DFT results

[r²SCAN] Cs3AsO4 in Cm: magnetic moment = 0.00 μB per formula unit
[r²SCAN] orthorhombic TaZr₂YO₈ in Fmm2: magnetic moment = 0.00 μB per formula unit
[WC] cubic AgTi in Pm3̄m (remark: another spin order may be lower): magnetic moment = 1.04 μB per formula unit
[BEEF-vdW] Ru7Co in R-3m (remark: another spin order may be lower): magnetic moment = 2.32 μB per formula unit
[r2SCANh] orthorhombic CaKSb in Pnma: magnetic moment = 0.00 μB per formula unit
[r2SCAN+rVV10] Ni2WO5 in P-1: magnetic moment = 0.00 μB per formula unit
[r²SCAN] tetragonal Hf₅Sb₉ in P4/n: magnetic moment = 0.00 μB per formula unit
[DFT-LDA] monoclinic Au₆PtCoMn in Cm (remark: another spin order may be lower): magnetic moment = 6.17 μB per formula unit
[r2SCAN+U+rVV10] Tl3CoBr5 in I4/mcm: magnetic moment = 0.00 μB per formula unit
[r²SCAN] tetragonal Pt₂Sc in I4₁/amd: magnetic moment = 0.00 μB per formula unit
[r2SCAN+D4] trirutile cobalt tantalate (remark: in its own antiferromagnetic order): magnetic moment = 0.00 μB per formula unit
[r²SCAN] hexagonal In₃Sc₁₀Te₃ in P6̄2m: magnetic moment = 0.00 μB per formula unit
[GGA-PBEsol] rhombohedral V₂ThK₂O₈ in R3̄m: magnetic moment = 0.00 μB per formula unit
[r2SCANh] cubic AlGa₁₅N₁₆ in Im3̄m: magnetic moment = 0.00 μB per formula unit
[DFT-LDA] orthorhombic ZnCaSi₂ in Cmcm: magnetic moment = 0.00 μB per formula unit
[r²SCAN] monoclinic Ni₃Pd₂Fe₂ in C2/m: magnetic moment = 8.81 μB per formula unit
[r2SCAN+rVV10] AgAl4Se7 in Pmn21: magnetic moment = 0.99 μB per formula unit
[r²SCAN] monoclinic MoAuN in C2/m: magnetic moment = 0.00 μB per formula unit
[HSE] orthorhombic GaZnGeN₃ in C222₁: magnetic moment = 0.00 μB per formula unit
[r2SCAN+D4] monoclinic Cd₂LiBrCl₄ in Cm: magnetic moment = 0.00 μB per formula unit
[r²SCAN] orthorhombic Ga₃V₂Ti₂ in Cmmm: magnetic moment = 0.20 μB per formula unit
[r²SCAN] trigonal Ga₂Mn₂Se₅ in P3̄m1 (remark: not the ground state): magnetic moment = 9.98 μB per formula unit
[PBEsol+SOC] tetragonal MnRb₂Cl₅Br in I4mm (remark: other calculations of this phase find no net moment): magnetic moment = 3.00 μB per formula unit
[r2SCAN+D4] orthorhombic cupric fluoride in Pbcn: magnetic moment = 0.00 μB per formula unit
[LAK] monoclinic CuPbF₄ in C2/m (remark: another spin order may be lower): magnetic moment = 1.00 μB per formula unit
[HSE] orthorhombic SnAlFe₁₄ in Cmmm (remark: another spin order may be lower): magnetic moment = 39.84 μB per formula unit
[r2SCAN+rVV10] orthorhombic perovskite calcium zirconium sulfide: magnetic moment = 0.00 μB per formula unit
[r²SCAN] trigonal Ti₉Mg₂N₁₀ in P3̄m1: magnetic moment = 0.00 μB per formula unit
[PBEsol+U+SOC] rhombohedral AlNdH₆ in R3̄m (remark: not the ground state): magnetic moment = 2.95 μB per formula unit
[BLYP] orthorhombic Co₃Ir₂ in Immm (remark: another spin order may be lower): magnetic moment = 4.71 μB per formula unit
[r2SCAN+rVV10] triclinic CdSbS₃ in P1̄: magnetic moment = 0.00 μB per formula unit
[PBE+U] EuCu4Al8 in I4/mmm (remark: other calculations of this phase find no net moment): magnetic moment = 7.03 μB per formula unit